Crystal & Space group & Functional & Remark & Formation enthalpy [eV atom⁻¹] & expt. \\
\hline
BiAlTeO$_6$ & P$\bar{6}$c2, no. 188 & r2SCAN & - & -1.8 & - \\
Ca$_4$Pt$_3$Ag & R$\bar{3}$m, no. 166 & MACE-MPA-0 (machine-learned potential) & - & -0.8 & - \\
C$_{20}$H$_8$Br$_2$O$_2$ & P2$_1$/c, no. 14 & r2SCAN+rVV10 & - & 0.0 & - \\
K3MoTe4 & I-43m & LAK & doubtful: it includes the strain energy of another functional's geometry & -0.7 & - \\
MnRu3 & P63/mmc & r2SCAN & - & 0.0 & - \\
CsRbP$_2$F$_8$ & C2, no. 5 & PBEsol+D3(BJ) & doubtful: it includes the strain energy of another functional's geometry & -2.5 & - \\
sodium orthoborate & P2$_1$/c, no. 14 & r2SCAN & - & -2.1 & - \\
LaScAu & P4/nmm, no. 129 & r2SCAN & - & -0.7 & - \\
In$_{15}$Bi & P$\bar{6}$m2, no. 187 & r2SCAN & - & 0.0 & - \\
Li$_2$CuAsS$_4$ & I$\bar{4}$2m, no. 121 & PBEsol+D3(BJ) & doubtful: it includes the strain energy of another functional's geometry & -0.7 & - \\
CoZr$_6$Cl$_{15}$ & Im$\bar{3}$m, no. 229 & r2SCAN & - & -2.0 & - \\
Ba3Al2Se6 & I4/mmm & MACE-MPA-0 (machine-learned potential) & - & -1.5 & - \\
BaCuInSn & R3m, no. 160 & AM05 & - & -0.3 & - \\
HgGa$_4$P$_4$S & R3m, no. 160 & SCAN & doubtful: it includes the strain energy of another functional's geometry & -0.4 & - \\
zinc indate & R3m, no. 160 & rVV10 & - & -1.6 & - \\
weberite Na$_2$NiInF$_7$ & - & r2SCAN+U & - & -2.8 & - \\
MoAu$_3$P$_2$ & P3, no. 143 & r2SCAN+rVV10 & - & -0.2 & - \\
Ru$_7$Al & Fm$\bar{3}$m, no. 225 & OFR2 & - & 0.0 & - \\
SrNbF$_6$ & Fm$\bar{3}$m, no. 225 & SOGGA & - & -3.3 & - \\
In3Ga3NAs5 & Pmm2 & PET-OMAD-S (machine-learned potential) & - & -0.1 & - \\
Hg2SnS2Te & I4/mmm & PBEsol & - & -0.1 & - \\
Rb$_2$NiFeSe$_4$ & Fddd, no. 70 & r2SCAN+rVV10 & - & -0.8 & - \\
Zn$_6$ZrO$_8$ & Fm$\bar{3}$m, no. 225 & SevenNet-l3i5 (machine-learned potential) & - & -1.6 & - \\
CaSc$_3$Pt$_4$ & P4/mmm, no. 123 & r2SCAN & - & -1.2 & - \\
IrO2 & P-3m1 & r2SCAN & - & -0.6 & IrO2 (P42/mnm): formation enthalpy = -241.5 kJ/mol (298 K) \\
Rb$_2$RuO$_2$F$_4$ & C2/m, no. 12 & r2SCAN & - & -2.2 & - \\
Pd$_8$ZnSe$_2$ & Cm, no. 8 & r2SCAN & - & -0.2 & - \\
NbPtGe & Pnma, no. 62 & MACE-MPA-0 (machine-learned potential) & - & -0.6 & - \\
Cm2AsSe & R-3m & r2SCAN+rVV10 & - & -1.8 & - \\
Na$_3$Cr$_3$GeO$_8$ & R$\bar{3}$m, no. 166 & r2SCAN+U & - & -2.2 & - \\
SnGeSeTe & Pmn2$_1$, no. 31 & optB86b-vdW & doubtful: it includes the strain energy of another functional's geometry & -0.3 & - \\
FeP$_4$O$_{12}$ & Pnma, no. 62 & r2SCAN+U & - & -2.1 & - \\